First-principles data

- Y3AuN [No. 63]: r2SCAN meta-GGA site-resolved magnetic moment (Au) 0.04 μ_B
- FeCrN2 [No. 122]: r2SCAN meta-GGA site-resolved magnetic moment (Fe) 3.26 μ_B, site-resolved magnetic moment (Cr) -1.61 μ_B, site-resolved magnetic moment (N) 0.20 μ_B
- CoMn7(PO4)12 [P1]: r²SCAN+U site-resolved magnetic moment (Co) 3.07 μ_B
- K4GdNp3O12 [No. 12]: r²SCAN+U site-resolved magnetic moment (Gd) 6.84 μ_B
- Ba2Sr3Bi3 [No. 193]: r²SCAN+rVV10 site-resolved magnetic moment (Sr) 0.05 μ_B
- Ba4SbTe2 [No. 141]: r²SCAN+rVV10 site-resolved magnetic moment (Ba) 0.05 μ_B
- Li4PbCu3F12 [No. 204]: r²SCAN+U site-resolved magnetic moment (Cu) 0.79 μ_B, site-resolved magnetic moment (F) 0.05 μ_B
- CrFe4Rh [No. 216]: r2SCAN meta-GGA site-resolved magnetic moment (Cr) -3.44 μ_B, site-resolved magnetic moment (Fe) 2.75 μ_B, site-resolved magnetic moment (Rh) 0.69 μ_B
- Ba6PtN [No. 162]: r²SCAN+rVV10 site-resolved magnetic moment (Ba) 0.03 μ_B, site-resolved magnetic moment (N) 0.05 μ_B
- Cs4Ca3PuCl12 [No. 229]: r²SCAN+rVV10 site-resolved magnetic moment (Pu) 5.37 μ_B
- K3LiHg2F9 [No. 164]: r2SCAN meta-GGA site-resolved magnetic moment (Hg) 0.17 μ_B
- Ag3PbBr2F6 [No. 12]: r2SCAN meta-GGA site-resolved magnetic moment (Br) 0.11 μ_B